Simulation summary

## SnPd3Te (space group Pmc2_1, No. 26)
r2SCAN meta-GGA results
computed E_gap: 0.00 eV

## In2(C2O4)3·6H2O (space group P2_1/c, No. 14)
HSE06 hybrid DFT results
computed E_gap: 5.49 eV